Calculated properties

InScAg₂Se₄ (I-4) by r²SCAN+rVV10 -> C_V at 50 K 89.6 J/(mol K), C_V at 100 K 144.8 J/(mol K), C_V at 200 K 180.8 J/(mol K), C_V at 298 K 190.4 J/(mol K), C_V at 600 K 197.6 J/(mol K), C_V at 1000 K 198.4 J/(mol K)
Th3P4-type Nd₃Te₄ by r²SCAN+rVV10 -> C_V at 50 K 101.5 J/(mol K), C_V at 100 K 149.1 J/(mol K), C_V at 200 K 168.0 J/(mol K), C_V at 298 K 171.5 J/(mol K), C_V at 600 K 173.6 J/(mol K), C_V at 1000 K 174.3 J/(mol K)
IrIn₆O₁₂ (R-3) by r2SCAN -> C_V at 50 K 68 J/(mol K), C_V at 100 K 165 J/(mol K), C_V at 200 K 300 J/(mol K), C_V at 298 K 372 J/(mol K), C_V at 600 K 443 J/(mol K), C_V at 1000 K 462 J/(mol K)
Cr₂CuTe₄ (Fd-3m) by r²SCAN+rVV10 -> C_V at 50 K 63.0 J/(mol K), C_V at 100 K 121.8 J/(mol K), C_V at 200 K 157.5 J/(mol K), C_V at 298 K 166.6 J/(mol K), C_V at 600 K 172.2 J/(mol K), C_V at 1000 K 173.6 J/(mol K)
HoIn3 (Pm-3m) by r2SCAN -> C_V at 50 K 56.0 J/(mol K), C_V at 100 K 84.8 J/(mol K), C_V at 200 K 95.6 J/(mol K), C_V at 298 K 98.0 J/(mol K), C_V at 600 K 99.2 J/(mol K), C_V at 1000 K 99.6 J/(mol K)
AgLaOTe (P4/nmm) by r2SCAN -> C_V at 50 K 42.0 J/(mol K), C_V at 100 K 67.6 J/(mol K), C_V at 200 K 86.8 J/(mol K), C_V at 298 K 93.2 J/(mol K), C_V at 600 K 98.0 J/(mol K), C_V at 1000 K 99.2 J/(mol K)
ThLiKSe₃ (Cmcm) by r²SCAN+rVV10 -> C_V at 50 K 58.8 J/(mol K), C_V at 100 K 102.6 J/(mol K), C_V at 200 K 131.4 J/(mol K), C_V at 298 K 140.4 J/(mol K), C_V at 600 K 147.0 J/(mol K), C_V at 1000 K 148.8 J/(mol K)
CrCaF₆ (R-3) by r²SCAN+U -> C_V at 50 K 36.8 J/(mol K), C_V at 100 K 80.8 J/(mol K), C_V at 200 K 137.6 J/(mol K), C_V at 298 K 164.0 J/(mol K), C_V at 600 K 188.8 J/(mol K), C_V at 1000 K 195.2 J/(mol K)
InS (R3m) by r²SCAN+rVV10 -> C_V at 50 K 20.4 J/(mol K), C_V at 100 K 34.4 J/(mol K), C_V at 200 K 44.6 J/(mol K), C_V at 298 K 47.4 J/(mol K), C_V at 600 K 49.2 J/(mol K), C_V at 1000 K 49.6 J/(mol K) [observed: InS (Pnnm): heat capacity 49.5 J/(mol K)]
CdAg₂SiSeS₃ (Cm) by r2SCAN -> C_V at 50 K 72.8 J/(mol K), C_V at 100 K 119.2 J/(mol K), C_V at 200 K 164.8 J/(mol K), C_V at 298 K 180.8 J/(mol K), C_V at 600 K 194.4 J/(mol K), C_V at 1000 K 197.6 J/(mol K)
LiScF4 (I41/a) by r2SCAN -> C_V at 50 K 12.6 J/(mol K), C_V at 100 K 45.0 J/(mol K), C_V at 200 K 97.2 J/(mol K), C_V at 298 K 120.6 J/(mol K), C_V at 600 K 141.6 J/(mol K), C_V at 1000 K 146.4 J/(mol K)
magnesium selenide (MgSe) (P6₃/m) by r²SCAN+rVV10 -> C_V at 50 K 14.8 J/(mol K), C_V at 100 K 28.6 J/(mol K), C_V at 200 K 41.6 J/(mol K), C_V at 298 K 45.8 J/(mol K), C_V at 600 K 48.8 J/(mol K), C_V at 1000 K 49.4 J/(mol K) [observed: MgSe (rock salt, Fm-3m): heat capacity 47.98 J/(mol K) (298 K)]
PrScO3 (Pnma) by r2SCAN -> C_V at 50 K 15.0 J/(mol K), C_V at 100 K 40.5 J/(mol K), C_V at 200 K 80.5 J/(mol K), C_V at 298 K 100.0 J/(mol K), C_V at 600 K 117.5 J/(mol K), C_V at 1000 K 122.0 J/(mol K)
gallium antimonate (GaSbO₄) (P2₁/c) by r2SCAN -> C_V at 50 K 10.2 J/(mol K), C_V at 100 K 37.8 J/(mol K), C_V at 200 K 81.6 J/(mol K), C_V at 298 K 107.4 J/(mol K), C_V at 600 K 136.2 J/(mol K), C_V at 1000 K 144.6 J/(mol K)
YLiSeS (R3m) by r2SCAN -> C_V at 50 K 25.2 J/(mol K), C_V at 100 K 61.6 J/(mol K), C_V at 200 K 87.2 J/(mol K), C_V at 298 K 93.6 J/(mol K), C_V at 600 K 98.0 J/(mol K), C_V at 1000 K 99.2 J/(mol K)
MnNa₂Ge₂Se₆ (I4/mcm) by r²SCAN+rVV10 -> C_V at 50 K 110 J/(mol K), C_V at 100 K 190 J/(mol K), C_V at 200 K 245 J/(mol K), C_V at 298 K 261 J/(mol K), C_V at 600 K 271 J/(mol K), C_V at 1000 K 273 J/(mol K)